First-principles data

| compound | symmetry | theory | result |
|---|---|---|---|
| hexagonal Zr6Ga2B | P-62m | r2SCAN meta-GGA | plasma frequency 3.11 eV; RMS Fermi velocity 2.42 ×10⁵ m/s; product of electrical resistivity ρ and carrier mean free path λ 13.8 ×10⁻¹⁶ Ω m²; minimum unscreened plasma frequency 2.09 eV; ωp,max 4.51 eV; figure of merit ρλ along the optimal transport axis 7.45 ×10⁻¹⁶ Ω m² |
| cubic Ca12Ag6In | Im-3 | r2SCAN meta-GGA | plasma frequency 2.33 eV; RMS Fermi velocity 2.88 ×10⁵ m/s; product of electrical resistivity ρ and carrier mean free path λ 28.5 ×10⁻¹⁶ Ω m² |
| monoclinic Sr3RhAu | P21/c | r2SCAN meta-GGA | plasma frequency 1.69 eV; RMS Fermi velocity 2.97 ×10⁵ m/s; product of electrical resistivity ρ and carrier mean free path λ 54.2 ×10⁻¹⁶ Ω m²; minimum unscreened plasma frequency 1.53 eV; ωp,max 1.79 eV; figure of merit ρλ along the optimal transport axis 48.6 ×10⁻¹⁶ Ω m² |
| tetragonal Lu2Au2In | P4/mbm | r2SCAN meta-GGA | plasma frequency 4.35 eV; RMS Fermi velocity 5.80 ×10⁵ m/s; product of electrical resistivity ρ and carrier mean free path λ 16.4 ×10⁻¹⁶ Ω m²; minimum unscreened plasma frequency 3.24 eV; ωp,max 5.98 eV; figure of merit ρλ along the optimal transport axis 8.88 ×10⁻¹⁶ Ω m² |
| orthorhombic Ba2CaPd2 | Immm | r2SCAN meta-GGA | plasma frequency 2.89 eV; RMS Fermi velocity 4.33 ×10⁵ m/s; product of electrical resistivity ρ and carrier mean free path λ 27.0 ×10⁻¹⁶ Ω m²; minimum unscreened plasma frequency 2.47 eV; ωp,max 3.34 eV; figure of merit ρλ along the optimal transport axis 19.8 ×10⁻¹⁶ Ω m² |
| monoclinic RhBi2 | C2/m | r2SCAN+rVV10 | plasma frequency 4.32 eV; RMS Fermi velocity 6.01 ×10⁵ m/s; product of electrical resistivity ρ and carrier mean free path λ 16.8 ×10⁻¹⁶ Ω m²; minimum unscreened plasma frequency 3.71 eV; ωp,max 4.76 eV; figure of merit ρλ along the optimal transport axis 14.0 ×10⁻¹⁶ Ω m² |
| tetragonal Mg2HfTiRh4 | P4/mmm | r2SCAN meta-GGA | plasma frequency 2.49 eV; RMS Fermi velocity 4.54 ×10⁵ m/s; product of electrical resistivity ρ and carrier mean free path λ 38.5 ×10⁻¹⁶ Ω m²; minimum unscreened plasma frequency 2.43 eV; ωp,max 2.60 eV; figure of merit ρλ along the optimal transport axis 35.7 ×10⁻¹⁶ Ω m² |
| Ni2VSn | C2/m | r2SCAN meta-GGA | plasma frequency 2.07 eV; RMS Fermi velocity 1.97 ×10⁵ m/s; product of electrical resistivity ρ and carrier mean free path λ 24.3 ×10⁻¹⁶ Ω m²; minimum unscreened plasma frequency 1.41 eV; ωp,max 2.54 eV; figure of merit ρλ along the optimal transport axis 16.6 ×10⁻¹⁶ Ω m² |
| tetragonal La4YMg5 | P4/mmm | r2SCAN meta-GGA | plasma frequency 2.74 eV; RMS Fermi velocity 2.92 ×10⁵ m/s; product of electrical resistivity ρ and carrier mean free path λ 22.3 ×10⁻¹⁶ Ω m²; minimum unscreened plasma frequency 2.22 eV; ωp,max 2.96 eV; figure of merit ρλ along the optimal transport axis 18.8 ×10⁻¹⁶ Ω m² |
| HfZrRhPd | F-43m | r2SCAN meta-GGA | plasma frequency 5.95 eV; RMS Fermi velocity 5.46 ×10⁵ m/s; product of electrical resistivity ρ and carrier mean free path λ 7.68 ×10⁻¹⁶ Ω m² |
| tetragonal ZrMnAs | I4/mmm | r2SCAN meta-GGA | plasma frequency 2.49 eV; RMS Fermi velocity 3.14 ×10⁵ m/s; product of electrical resistivity ρ and carrier mean free path λ 26.6 ×10⁻¹⁶ Ω m²; minimum unscreened plasma frequency 2.44 eV; ωp,max 2.58 eV; figure of merit ρλ along the optimal transport axis 24.0 ×10⁻¹⁶ Ω m² |
| Ta5Nb5Ir2 | C2/m | r2SCAN meta-GGA | plasma frequency 4.13 eV; RMS Fermi velocity 4.80 ×10⁵ m/s; product of electrical resistivity ρ and carrier mean free path λ 14.7 ×10⁻¹⁶ Ω m²; minimum unscreened plasma frequency 3.97 eV; ωp,max 4.40 eV; figure of merit ρλ along the optimal transport axis 13.0 ×10⁻¹⁶ Ω m² |